Computed values

Ba3Lu4O9 [R3] | DFT-r2SCAN | electron Frohlich coupling 2.81 | electron polaron binding 134 meV | electron polaron mass 0.95 m_e | hole Frohlich coupling 5.64 | mean longitudinal polar phonon 46 meV
B₆Ba₇O₁₈Sn [R3̄] | DFT-r2SCAN | electron Frohlich coupling 3.59 | electron polaron binding 171 meV | electron polaron mass 1.5 m_e | hole Frohlich coupling 17.0 | mean longitudinal polar phonon 45 meV
MgS₄ScY [Imma] | DFT-r2SCAN | electron Frohlich coupling 1.47 | electron polaron binding 66 meV | electron polaron mass 0.73 m_e | hole Frohlich coupling 2.02 | hole polaron binding 92 meV | hole polaron mass 1.5 m_e
AgLa₃Se₇Si [P6₃] | DFT-r2SCAN | electron Frohlich coupling 1.69 | electron polaron binding 40 meV | electron polaron mass 1.3 m_e | hole Frohlich coupling 1.74 | hole polaron binding 41 meV | hole polaron mass 1.3 m_e